Computed values

crystal	space group	system	functional	cleavage energy E_cl [J m-2]
SnSSe	C2/m, no. 12	sheet, 1-layer	r2SCAN+D3(BJ)	0.29